Computed values

At the r2SCAN meta-GGA level, Ag12In3Au [Im-3m] shows a volume of the unit cell (32 atoms) of 579.0 Å³.

According to r2SCAN meta-GGA, InGa3Al2P6 [Pmm2] has a volume of the unit cell of 254.5 Å³ and a number of atoms in the cell of 12.

According to DFT (PBEsol), Ca2PdZn3 [R-3m] has a volume of the conventional unit cell (hexagonal axes, Z = 3) of 335.7 Å³ and a volume per atom of 18.65 Å³.

At the r2SCAN+rVV10 level, K6H2I3Cl [C2/m] shows a unit cell volume of 818.2 Å³, a number of atoms in the cell of 24 and a volume per atom of 34.09 Å³.

At the MACE-MPA-0 (machine-learned potential) level, Cd3Hg2Te5 [R3m] shows a volume of the unit cell (hexagonal axes) of 1107 Å³ and a number of formula units Z of 3.

At the SCAN level, L12 VPd3 (remark: not the ground state) shows a volume of the conventional unit cell (Z = 1) of 57.95 Å³.

At the PBE0+SOC level, Na2Ga2SeTe3 [C2] shows a conventional cell volume of 513.4 Å³, a number of atoms in the cell of 16 and a volume per atom of 32.09 Å³.

At the r2SCAN meta-GGA level, LiSrH2I [P4/nmm] shows a volume of the conventional unit cell of 218.7 Å³ and a number of atoms in the cell of 10.

According to r2SCAN+rVV10, BaCd2P2 [P-3m1] has a unit cell volume of 126.7 Å³ and a number of atoms in the cell of 5.

According to r2SCAN+U+rVV10, CuFeInO4 [P2/m] has a cell volume V of 162.0 Å³, a number of formula units Z of 2 and a volume per atom of 11.57 Å³.

At the r2SCAN meta-GGA level, Heusler LiIrGa2 shows a volume of the conventional unit cell of 219.0 Å³, a number of atoms in the cell of 16 and a volume per atom of 13.69 Å³.

At the r2SCAN meta-GGA level, CsHgAs3O6 [R3] shows a unit cell volume (hexagonal axes, Z = 3) of 662.5 Å³.

At the r2SCAN meta-GGA level, LaRu2Si2 [I4/mmm] shows a volume of the conventional unit cell of 178.8 Å³, a number of atoms in the cell of 10 and a volume per atom of 17.88 Å³.

According to r2SCAN meta-GGA, Mg2Hg2ZnTe5 [R3m] has a cell volume (hexagonal axes) of 1003 Å³ and a number of formula units Z of 3.

At the r2SCAN meta-GGA level, Mg2CdGeO4 [Cm] shows a unit cell volume (Z = 2) of 202.2 Å³.

At the r2SCAN meta-GGA level, CoNiSn3 [Pnma] shows a volume of the unit cell (Z = 4) of 369.4 Å³.